DFT results

formula & space group & case & functional & remark & result \\
\hline
YCo2Zn5 & Immm & - & r2SCAN meta-GGA & - & elastic stiffness constant C11 118 GPa; elastic stiffness constant C12 68.2 GPa; elastic stiffness constant C13 71.0 GPa; elastic stiffness constant C22 147 GPa; elastic stiffness constant C23 58.8 GPa; elastic stiffness constant C33 145 GPa \\
La5V2O12 & C2 & - & HSE06 hybrid DFT & - & calculated E_g (direct) 2.98 eV \\
Pu₂SeF₄ & R3̄m & - & r2SCAN+U & - & calculated energy band gap 1.54 eV \\
CaSn2P2 & P63/mmc & - & r2SCAN+rVV10 & elastically unstable & density ρ 3.93 g/cc \\
F-43m InP(110) on I-42d ZnSnAs2(110) & - & - & r2SCAN+rVV10 & - & separation work 1.63 J/m²; minimum atom–atom distance between film and substrate 2.33 Å; interface dipole barrier -0.0465 eV \\
Ba₅Sb₃(101̄1) slab & P6₃/mcm & terminated by half a layer of Ba, with Sb, Ba, BaSb, Ba, Sb, 2 Ba and Sb beneath & r2SCAN+rVV10 & - & half the trace of the surface stress tensor (tensile positive) 0.1 N/m \\
MoNiPt₂ & I4/mmm & - & r2SCAN meta-GGA & metallic, and in good metals electrons carry most of the heat & ratio of bulk to shear moduli (K/G) 2.27; longitudinal speed of sound 5.23 km s⁻¹; transverse acoustic velocity 2.76 km s⁻¹; v_m 3.08 km s⁻¹; θ_Debye 380 K; amorphous limit of the lattice thermal conductivity 1.0 W/m·K \\
C8H18Si2 & P21/c & - & r2SCAN+rVV10 & - & ratio of bulk to shear moduli (K/G) 1.97; longitudinal speed of sound 3.75 km s⁻¹; transverse acoustic velocity 2.06 km s⁻¹; v_m 2.30 km s⁻¹; θ_Debye 319 K; amorphous limit of the lattice thermal conductivity 0.95 W/m·K \\
ordered Y₃Sc₀.₅In₀.₅N₄ & C2/m & - & DFT (PBEsol) & - & V/N 13.7 Å³ per atom \\
F in Cu at 750 K & - & - & r2SCAN meta-GGA & - & grain boundary segregation free energy -0.896 eV; segregation energy at the most favourable site -1.23 eV; volume change per dissolved impurity atom 0.606 Å^3 \\
Ga3B5N4As4 & Cm & neutral As-on-B antisite (site 1 of 5), 32-atom cell & AM05 & - & DOS within ~0.4 eV of E_F 0.094 states/eV per atom \\
Sc3RuAl3Sn2 & P-62m & - & r2SCAN meta-GGA & - & density of states at the Fermi level with spin-orbit coupling 0.28 per eV per atom \\